Calculated properties

DFT-r2SCAN gives CrPd4Au3 (space group Pmma) a shortest Cr–Pd distance of 2.77 angstrom and a shortest Pd–Au distance of 2.78 angstrom. DFT-r2SCAN predicts that Ca2Cu3AuGe4 (space group P-4m2) has a shortest Cu–Ge distance of 2.37 angstrom, a shortest Au–Ge distance of 2.55 angstrom and a shortest Ca–Ge distance of 3.16 angstrom. r2SCAN+rVV10 predicts that La2InGaSe5 (space group Cmc21) has a shortest Ga–Se distance of 2.38 angstrom, a shortest La–Se distance of 2.91 angstrom and a shortest In–Se distance of 3.05 angstrom. DFT-r2SCAN predicts that Rb3K2AgF6 (space group C2/m) has a shortest Ag–F distance of 2.55 angstrom, a shortest K–F distance of 2.65 angstrom and a shortest Rb–F distance of 2.74 angstrom. r2SCAN+rVV10 predicts that PbGe5Br12 (space group C2/m) has a shortest Ge–Br distance of 2.81 angstrom and a shortest Pb–Br distance of 3.01 angstrom. r2SCAN+rVV10 gives Ba4AlP4 (space group P42/nmc) a shortest Al–P distance of 2.41 angstrom and a shortest Ba–Al distance of 3.27 angstrom. DFT-r2SCAN gives ordered Rb0.5K1.5MgGe (space group Pm) a shortest Mg–Ge distance of 2.60 angstrom, a shortest K–Ge distance of 3.63 angstrom, a shortest Rb–K distance of 3.64 angstrom and a nearest-neighbour K–K distance of 3.65 angstrom. DFT-r2SCAN predicts that ZrFeB4 (space group Pbam) has a nearest-neighbour B–B distance of 1.70 angstrom, a shortest Fe–B distance of 2.17 angstrom and a shortest Zr–B distance of 2.50 angstrom.